First-principles data

formula, symmetry, theory, remark, result
CuMgNaF₆, "P312, No. 149", r²SCAN, without LO-TO splitting, top optical phonon 496 cm⁻¹
defect chalcopyrite Ga₂ZnTe₄, "I4̄, No. 82", r²SCAN+rVV10, -, mean on site force constant (Zn) 83 N/m; mean on site force constant (Ga) 127 N/m; mean on site force constant (Te) 113 N/m
C12H25NO13, P1, r²SCAN + SOC, -, valence spin splitting 0.00 meV; conduction spin splitting 0.00 meV
C₇H₁₇Cl₃NOTa, "P1̄, No. 2", r²SCAN+rVV10, -, "electrons per atom (filled shells, N 2p) 3.7; band centre from the valence band top (filled shells, N 2p) -3.62 eV; electrons per atom (filled shells, H 1s) 0.7; band centre from the valence band top (filled shells, H 1s) -4.58 eV; electrons per atom (filled shells, Ta 5d) 2.7; band centre from the valence band top (filled shells, Ta 5d) -3.44 eV"